Simulation summary

Li$_{2}$MnSn [No. 225] by r²SCAN -> cell volume (16 atoms) 273.9 Å³
Ca$_{2}$PtAu [No. 38] by PET-OMat-S (machine-learned potential) -> cell volume V 195.9 Å³, number of atoms in the cell 8, volume per atom 24.48 Å³
AuCu$_{9}$Ga$_{2}$ [No. 156] by PET-OMAD-S (machine-learned potential) -> unit cell volume 151.6 Å³, number of formula units Z 1, volume per atom 12.63 Å³
TbPO4 [I41/amd] by r²SCAN, at 300 K with vibrations -> conventional cell volume 292.1 Å³, number of formula units Z 4
Hf6GaN [R-3] by GGA-PBEsol -> unit cell volume (hexagonal axes) 442.2 Å³, number of atoms in the cell 24
LiLaCdSb$_{2}$ [No. 47] by GGA-PBEsol -> cell volume 126.2 Å³, number of atoms in the cell 5
Mg$_{4}$Pd$_{2}$GaAl [No. 187] by PET-MAD-S 1.6 (machine-learned potential) -> volume of the unit cell 143.0 Å³, number of formula units Z 1, volume per atom 17.87 Å³
stibnite (Sb$_{2}$S$_{3}$) by LDA -> volume of the unit cell 454.2 Å³, number of atoms in the cell 20
NaLiSn$_{2}$Br$_{6}$ [No. 146] by r²SCAN -> unit cell volume (hexagonal axes) 973.6 Å³, number of atoms in the cell 30, volume per atom 32.45 Å³
In$_{4}$S$_{3}$Te$_{3}$ [No. 12] by optB88-vdW -> cell volume 577.4 Å³, number of formula units Z 2, volume per atom 28.87 Å³
Ni$_{6}$GeSi$_{2}$ [No. 189] by GGA-PBEsol -> unit cell volume (9 atoms) 98.95 Å³
CaSn$_{2}$S$_{3}$ [No. 164] by LDA -> cell volume V (6 atoms) 137.7 Å³